Calculated properties

Compound, Space group, Method, Magnetic moment per formula unit [μB]
YMo2N5, Cmm2, r2SCAN meta-GGA, 0.00